Computed values

r2SCAN+D3(BJ) run on Ga2S2Te in Cc finished: mean electronic relative permittivity = 6.466, long-wavelength refractive index (mean over directions) = 2.543
DFT-r2SCAN run on PaPt2Al in No. 194 finished: bulk modulus = 180 GPa